When CsAg2VSe4 (Ama2) is calculated with r²SCAN+rVV10, the Se 4p PDOS per atom integrated over occupied states is 4.7 and the DOS-weighted average of E − E_VBM over occupied Se 4p states is -2.65 eV.